Calculated properties

compound  space group  case  method  remark  result
α-zinc diphosphide  -  oxygen substitutional on phosphorus (O_{P}), site 8b at 0.01 0.02 0.37  DD-RSH-CAM  -  transition level above valence band (+1/0) 1.25 eV; transition level below conduction band (+1/0) 0.91 eV; transition level above valence band (0/-1) 1.29 eV; transition level below conduction band (0/-1) 0.86 eV
monoclinic Mg2NbPd8  C2/m  -  r2SCAN  -  interband ε2 (3 eV) 15; interband ε2 (5 eV) 5.5
monoclinic Ba2MgAl2As4  C2/m  -  PET-OMAD-S (machine-learned potential)  without LO-TO splitting  top optical phonon 365 cm⁻¹
rhombohedral La2PTe  R-3m  -  r2SCAN+rVV10  -  computed band gap 0.00 eV